[a learned potential, harmonic, on a structure that the potential relaxed and DFT didn't] rhombohedral Hf1 N2 Ti1 [R-3m, No. 166]: ratio of the lowest phonon gap's upper edge to its lower (1 if there is no gap) by a learned potential = 1.74, zero-point energy by a learned potential = 67.7 meV per atom, vibrational entropy at 298 K by a learned potential = 74.0 J/(mol K)
[a learned potential, harmonic, on a structure that the potential relaxed and DFT didn't] hexagonal Cd2 K3 Sb3 Zn1 [P-62m, No. 189]: ratio of the lowest phonon gap's upper edge to its lower (1 if there is no gap) by a learned potential = 1, zero-point energy by a learned potential = 19.4 meV per atom, vibrational entropy at 298 K by a learned potential = 411.3 J/(mol K)